Ga2Zr5N3 in R-3m; r2SCAN meta-GGA; compression modulus: 170 GPa
CaAg in Pnma; r2SCAN meta-GGA; compression modulus: 39 GPa